First-principles data

Crystal & Symmetry & Case & Functional & Electronic heat capacity coefficient γ [mJ/(mol K²)] \\
\hline
orthorhombic Hf4PdCu & Cmmm & - & PBEsol+DMFT & 6.348 \\
tetragonal RhPd4Ni4 & I4/mmm & (110) surface, 5.6 Å film & PBEsol+DMFT & 104.49 \\